## KBaSrO6I (space group R3)
DFT-r2SCAN results
unit-cell volume (hexagonal axes, 30 atoms): 546.5 Å³

## ThAu2 (space group P6/mmm, hexagonal)
DFT-r2SCAN results
unit-cell volume: 68.37 Å³
number of atoms in the cell: 3

## 3R-WS2 (space group R3m)
MACE-MPA-0+D3(BJ) (machine-learned potential) results
unit-cell volume (hexagonal axes): 159.1 Å³
number of atoms in the cell: 9
volume per atom: 17.67 Å³

## B4 magnesium sulfide
DFT-PBE results
unit-cell volume: 92.15 Å³
number of formula units Z: 2
volume per atom: 23.04 Å³